crystal, space group, functional, remark, result
trigonal Pb5SnS6, "P-3m1, trigonal", HSE06, -, unit cell volume (12 atoms) 314.9 Å³
triclinic La4Bi2O9, "P1, triclinic", HSE06, -, cell volume V 298.5 Å³; number of formula units Z 1
Li2Pd4As, P4/mmm, r2SCAN, -, unit cell volume (7 atoms) 100.9 Å³
tetragonal Hf2N2O, "I4/mmm, tetragonal", PBEsol, doubtful: it relaxed to a cell whose proportions differ from the given one's by over 8%, volume of the unit cell 170.1 Å³; number of formula units Z 2
CsCl-type HfCo, -, AM05, -, volume of the conventional unit cell 29.92 Å³; number of atoms in the cell 2
Rb4Au3Br, Im-3m, r2SCAN, -, unit cell volume (Z = 2) 561.0 Å³
rhombohedral LiCaRuGa3, "R3m, rhombohedral", r2SCAN, -, "unit cell volume (hexagonal axes, Z = 3) 315.3 Å³; volume per atom 17.52 Å³"
tetragonal AcSI, "P4/nmm, tetragonal", vdW-DF-cx, -, unit cell volume 193.6 Å³; number of atoms in the cell 6